DFT results

We ran r2SCAN+rVV10 on trifluorosulfonium tetrafluoroborate (Pnma) and found that its formation energy relative to the convex hull is 0.0 meV atom⁻¹, its cohesive energy per atom is 4.12 eV per atom and its density ρ is 2.63 g/cm^3. When Bi9In6K11 (P-1) is calculated with r2SCAN+rVV10, the formation energy relative to the convex hull is 0.0 meV atom⁻¹, the cohesive energy per atom is 2.36 eV per atom, the density ρ is 5.31 g/cm^3 and the formation energy with SOC is -0.474 eV per atom.